Simulation summary

1. ordered Sc0.25Ga0.75N in Cm, Mg-for-Ga substitution, 2a position (0.24, 0, 0.9), optimal growth conditions for forming this defect: r2SCAN with HSE06 band edges formation energy with Fermi level in mid gap 0.74 eV
2. CeRu4P12 (110) surface in Im-3, P termination above 2 P, from the bulk band edges: DFT (r2SCAN) surface ionization energy 4.89 eV
3. YAuCu in I4mm: hybrid DFT (HSE06) density of states within about 0.2 eV of the Fermi level 0.309 states/eV per atom, mean Fermi velocity 6.978 10⁵ m/s, shear modulus (Hill average) 29.42 GPa, Young's modulus (Hill average) 79.62 GPa, elastic constant C11 115.7 GPa, elastic constant C12 64.92 GPa
4. SrPd2SiSb in I4mm: MS1 energy of formation -0.75 eV per atom
5. NaHf2VF11 in C2/m: r2SCAN+U elastic constant (C44) 30.3 GPa, elastic constant (C55) 57.3 GPa, elastic constant (C66) 11.6 GPa, elastic constant (C15) 29.6 GPa, elastic constant (C25) -21.9 GPa, elastic constant (C35) -53.0 GPa
6. TaWIr6 (10-11) surface in P-6m2, TaIr termination above 2 Ir: DFT (r2SCAN) work function 4.46 eV
7. Ba2MgCdZn2Se6 in C2/m, -0.8% biaxial strain in the (010) plane: DFT (PBEsol) static permittivity 15.9
8. Cu2MgTiSe4 in I-42m: DFT (r2SCAN) (remark: signs depend on the cell's orientation) Pockels coefficient (r63) 5.09 pm/V, Pockels coefficient (r41) 4.67 pm/V